First-principles data

Compound, Symmetry, Functional, Result, lab value
U2PdC2, I4/mmm, DFT-PBEsol, V/N 15 Å³/atom, -
KAlO2 (potassium aluminate), P63/mmc, G0W0+BSE, 589 nm refractive index with excitonic contributions included 1.817, "KAlO2 (cubic, Fd-3m): refractive index = 1.603 (single crystal, at 589 nm)"